{"formula": "Na6MgS4", "sg": "P63mc", "case": "sulfur self-interstitial", "xc": "r2SCAN with HSE06 band edges", "N_unpaired (q = +2)": 0.00, "N_unpaired (q = +1)": 1, "N_unpaired (q = 0)": 0.00, "N_unpaired (q = -1)": 1, "N_unpaired (q = -2)": 0.00}
{"formula": "KNa2O(OH)", "sg": "I4mm", "case": "missing hydrogen atom", "xc": "r2SCAN with HSE06 band edges", "remark": "further charges may be stable", "N_unpaired (q = 0)": 1, "N_unpaired (q = -1)": 0.00}